{"compound": "Cr3Ir", "space_group": "No. 223", "method": "LDA", "remark": "doubtful", "volume of the unit cell [Å³]": 94.82, "number of atoms in the cell": 8}
{"compound": "LaSI", "space_group": "No. 62", "method": "PBE", "cell volume (12 atoms) [Å³]": 353.4, "volume per atom [Å³]": 29.45}
{"compound": "In4Se3", "space_group": "No. 166", "method": "optB86b-vdW", "unit cell volume (hexagonal axes) [Å³]": 554.8, "number of atoms in the cell": 21}
{"compound": "LaNiCoSn2", "space_group": "P4/nmm", "method": "PET-OMat-S (machine-learned potential)", "cell volume [Å³]": 205.4, "number of atoms in the cell": 10, "volume per atom [Å³]": 20.54}
{"compound": "Hf2Ti7C6", "space_group": "No. 1", "method": "PET-OMAD-S (machine-learned potential)", "unit cell volume [Å³]": 187.3, "number of atoms in the cell": 15, "volume per atom [Å³]": 12.49}
{"compound": "Ir7Co", "space_group": "No. 225", "method": "HSE06", "volume of the conventional unit cell (Z = 4) [Å³]": 443.4}
{"compound": "MoSSe", "space_group": "No. 186", "method": "PBE+D3(BJ)", "conventional cell volume [Å³]": 110.3, "number of atoms in the cell": 6}
{"compound": "Pd4Si", "space_group": "Cmmm", "method": "r2SCAN", "unit cell volume [Å³]": 151.5, "number of atoms in the cell": 10}
{"compound": "K2CeHgF8", "space_group": "No. 85", "method": "r2SCAN", "volume of the unit cell (Z = 2) [Å³]": 388.1}
{"compound": "WCr2N3", "space_group": "No. 187", "method": "PBEsol", "unit cell volume (6 atoms) [Å³]": 52.21}
{"compound": "Ba3HfSn12O16", "space_group": "No. 6", "method": "r2SCAN", "volume of the conventional unit cell (Z = 1) [Å³]": 630.4}
{"compound": "Ba4N2HCl", "space_group": "No. 166", "method": "MACE-MPA-0 (machine-learned potential)", "volume of the unit cell (hexagonal axes) [Å³]": 637.8, "number of formula units Z": 3, "volume per atom [Å³]": 26.58}
{"compound": "Ti3Pt2Al", "space_group": "No. 123", "method": "HSEsol", "volume of the conventional unit cell [Å³]": 90.45, "number of formula units Z": 1, "volume per atom [Å³]": 15.08}
{"compound": "ScAlAs2", "space_group": "Pnma", "method": "PBEsol", "unit-cell volume (16 atoms) [Å³]": 306.3}
{"compound": "Zr2SSeTe2", "space_group": "No. 156", "method": "HSE06+D3(BJ)", "unit cell volume [Å³]": 151.9, "number of atoms in the cell": 6}
{"compound": "La6GeSi2", "space_group": "No. 71", "method": "r2SCAN", "unit cell volume [Å³]": 1074, "number of atoms in the cell": 36, "volume per atom [Å³]": 29.84}
{"compound": "Ir2Zn2B", "space_group": "Immm", "method": "r2SCAN", "volume of the conventional unit cell (Z = 2) [Å³]": 133.6}
{"compound": "SrCuScS3", "space_group": "No. 63", "method": "HSEsol", "unit cell volume [Å³]": 465.8, "number of formula units Z": 4, "volume per atom [Å³]": 19.41}
{"compound": "Li2BiSe3", "space_group": "P-1", "method": "r2SCAN", "unit cell volume (12 atoms) [Å³]": 298.8}
{"compound": "SrZn2P2", "space_group": "No. 139", "method": "r2SCAN", "cell volume V (10 atoms) [Å³]": 200.1, "volume per atom [Å³]": 20.01}
{"compound": "Cd7HgSe8", "space_group": "No. 8", "method": "PBEsol", "volume of the conventional unit cell [Å³]": 907.3, "number of formula units Z": 2}
{"compound": "delafossite AgAlO2", "space_group": "No. 166", "method": "PET-OMAD-S (machine-learned potential)", "unit-cell volume (hexagonal axes) [Å³]": 131.6, "number of formula units Z": 3}
{"compound": "Co2PdNi3", "space_group": "P3m1", "method": "PBEsol", "unit cell volume [Å³]": 67.38, "number of formula units Z": 1}
{"compound": "In2Ga3As5", "space_group": "No. 8", "method": "HSE06", "unit cell volume [Å³]": 499.6, "number of formula units Z": 2}